DFT results

Cu2Nb8O21 (C2/m), interstitial Mg
functional: r²SCAN, against HSE06's band edges
deepest defect level measured from the nearest band edge: 0.33 eV